Computed values

Within DFT-r2SCAN, ordered Sn<sub>0.5</sub>Ge<sub>0.5</sub> in P6<sub>3</sub>mc is found to have a shear modulus G of 36.3 GPa, a Young's modulus of 89.2 GPa, a Poisson's ratio (μ) of 0.23, a density of 5.53 g/cc, an inverse volume compressibility of 54.6 GPa and an elastic anisotropy (universal index) of 0.22.
SrHgC<sub>2</sub>O<sub>6</sub> in R-3 was studied in vdW-DF, where its computed E<sub>g</sub>^dir equals 3.112 eV.